Simulation summary

formula & symmetry & theory & ratio of the density of states at the Fermi level to its mean on the emptier side & mean density of states on the emptier side [per eV per atom] \\
\hline
LaRhSi & P2$_1$3 & r²SCAN & 0.47 & 0.64 \\